* HgB₂Se₄ [I4̄, No. 82]: r²SCAN cell volume 286.0 Å³, number of atoms in the cell 14
* Cu₅Mo [Cmmm, No. 65]: r²SCAN conventional cell volume (Z = 2) 147.8 Å³
* CrNdGe₃ [P6₃/mmc, No. 194]: GGA-PBE unit-cell volume 188.8 Å³, number of atoms in the cell 10
* Hg₆HfMg [P6̄m2, No. 187]: GGA-PBE cell volume 177.9 Å³, number of formula units Z 1